tetragonal TlAuI2 (I-42m) by r²SCAN+rVV10 -> volume of the unit cell 581.3 Å³, number of formula units Z 4
monoclinic AgBi3O6 (P2/m) by DFT-PBEsol -> volume of the unit cell 150.5 Å³, number of formula units Z 1
trigonal zirconium(IV) selenide (ZrSe2) (P-3m1) by PBE+D3(BJ) -> volume of the unit cell (3 atoms) 72.95 Å³
orthorhombic zirconium digermanide (ZrGe2) (Fddd) by SCAN -> volume of the unit cell 428.6 Å³, number of atoms in the cell 24
monoclinic RbLiB2O4 (P21) by DFT-r2SCAN -> volume of the unit cell 205.1 Å³, number of formula units Z 2, volume per atom 12.82 Å³
ScBiO4 (Cmmm) by vdW-DF3-opt2 -> volume of the unit cell 157.0 Å³, number of atoms in the cell 12
BiSeCl (P63mc) by rVV10 -> volume of the unit cell (6 atoms) 181.4 Å³
VTiCN (P4/mmm) by GFN1-xTB (tight binding) -> volume of the unit cell (4 atoms) 35.19 Å³
orthorhombic Ba3Sr3Mg3Zn2HgN3 (Pmmm) by DFT-PBEsol -> volume of the unit cell 375.9 Å³, number of atoms in the cell 15
cubic NbIrSi (F-43m) by DFT-HSE06 -> volume of the unit cell (Z = 4) 204.8 Å³
zinc blende ZnS (F-43m) by DFT-r2SCAN -> volume of the unit cell 156.3 Å³, number of atoms in the cell 8
SrLuCuS3 (Cmcm) by DFT-PBEsol -> volume of the unit cell 488.2 Å³, number of atoms in the cell 24, volume per atom 20.34 Å³